Mg4TeO7 (R3)
functional: DFT-LDA
unit cell volume (hexagonal axes, Z = 3): 421.5 Å³

L12 PdCu3
functional: DFT (PBEsol)
volume of the unit cell: 48.83 Å³
number of formula units Z: 1

WPd12 (Im-3, #204)
functional: DFT (r2SCAN)
unit cell volume (Z = 2): 403.3 Å³

LiLaNI (R3m)
functional: PET-OMAD-S+D3(BJ) (machine-learned potential)
conventional cell volume (hexagonal axes, Z = 3): 267.2 Å³

Ta3CuAu2Zn6 (Cmmm, #65)
functional: rMS-RPBEl
volume of the unit cell: 364.8 Å³
number of formula units Z: 2
volume per atom: 15.20 Å³

MgInBr3 (Pnma, #62)
functional: DFT (PBEsol)
cell volume: 554.2 Å³
number of formula units Z: 4
volume per atom: 27.71 Å³

Ba2YPt4Sn3 (P-4m2, #115)
functional: DFT (r2SCAN)
volume of the unit cell: 249.6 Å³
number of formula units Z: 1

BiAsO4 (C2/c, #15)
functional: r²SCAN+rVV10
cell volume V (24 atoms): 268.8 Å³

La2Cu2Ag (P4/mbm)
functional: DFT (r2SCAN)
volume of the unit cell: 233.3 Å³
number of formula units Z: 2

TiNb7B8S8 (P3m1, #156)
functional: DFT (r2SCAN)
unit-cell volume (24 atoms): 348.2 Å³
volume per atom: 14.51 Å³

ordered SrCaSi0.5Ge0.5O4 (C2, #5)
functional: rigid-ion Morse (force field)
cell volume V (28 atoms): 413.9 Å³
volume per atom: 14.78 Å³

Cd2SSe (P63mc, #186)
functional: DFT (PBE)
unit cell volume: 225.1 Å³
number of formula units Z: 2
volume per atom: 28.14 Å³

SrMg4S5 (R-3m, #166)
functional: DFT (r2SCAN)
volume of the unit cell (hexagonal axes): 582.6 Å³
number of atoms in the cell: 30
volume per atom: 19.42 Å³

VGaO3 (R32, #155)
functional: PET-OMat-S (machine-learned potential)
cell volume V (hexagonal axes): 313.2 Å³
number of atoms in the cell: 30

ordered Hf0.5Zr1.5Hg (P4mm, #99)
functional: PET-OMAD-S (machine-learned potential)
unit-cell volume: 128.8 Å³
number of atoms in the cell: 6
volume per atom: 21.47 Å³

NbMoN2 (P63/mmc, #194)
functional: DFT (r2SCAN)
cell volume V: 83.53 Å³
number of formula units Z: 2